Simulation summary

SnAuPd₂ (No. 225)
functional: MACE-MPA-0 (machine-learned potential)
volume of the unit cell: 278.5 Å³
number of formula units Z: 4

GdGa3O6 (C2/m)
functional: MACE-MPA-0 (machine-learned potential)
volume of the unit cell (20 atoms): 257.1 Å³
volume per atom: 12.85 Å³

Sc₄Se₃Te₃ (No. 10)
functional: DFT (LDA)
volume of the unit cell: 254.5 Å³
number of formula units Z: 1
volume per atom: 25.45 Å³

In₄PdSc₅ (No. 123)
functional: DFT (r2SCAN)
volume of the unit cell: 215.2 Å³
number of formula units Z: 1

FePO₄ (ferric phosphate) (No. 5)
functional: DFT-PBEsol
volume of the unit cell: 206.6 Å³
number of atoms in the cell: 12

RbO3Cl (R3m)
functional: DFT-PBE
volume of the unit cell (hexagonal axes, Z = 3): 293.9 Å³

InLiTl₂Cl₆ (No. 164)
functional: DFT-PBE
volume of the unit cell (10 atoms): 288.2 Å³

PtAl₂ (platinum dialuminide) (No. 123)
functional: PW91
volume of the unit cell: 53.70 Å³
number of atoms in the cell: 3

InTe (indium monotelluride) (No. 194)
functional: PBE+D3
volume of the unit cell: 289.2 Å³
number of formula units Z: 4

Ti₂HfSr₃O₉ (No. 123)
functional: MACE-MPA-0 (machine-learned potential)
volume of the unit cell: 194.2 Å³
number of atoms in the cell: 15

Ga₂NiCo (No. 225)
functional: DFT (r2SCAN)
volume of the unit cell (16 atoms): 191.0 Å³

Zn₂Ni₄Y₃ (No. 12)
functional: DFT (r2SCAN)
volume of the unit cell (Z = 2): 314.6 Å³
volume per atom: 17.48 Å³

Ti₅ZnN₆ (No. 12)
functional: DFT (r2SCAN)
volume of the unit cell: 229.0 Å³
number of atoms in the cell: 24

HfSSe (No. 156)
functional: r2SCAN+D3(BJ)
volume of the unit cell: 285.2 Å³
number of formula units Z: 4

Nb₃HfSe₈ (No. 65)
functional: DFT-PBEsol
volume of the unit cell (24 atoms): 561.2 Å³
volume per atom: 23.38 Å³

BePbP2 (R3m)
functional: DFT (r2SCAN)
volume of the unit cell (hexagonal axes, Z = 3): 254.5 Å³